With r²SCAN, we obtain for TiCo4Cu in F-43m (remark: doubtful) a single-crystal elastic constant C44 of 80.89 GPa, a maximum spin magnetic moment on a single atom of 1.770 μ_B, a ν_VRH of 0.335, a polycrystalline P-wave velocity of 5.749 km/s, a transverse sound velocity v_t of the polycrystalline aggregate of 2.863 km/s and a Debye temperature from elastic wave velocities of 417.8 K.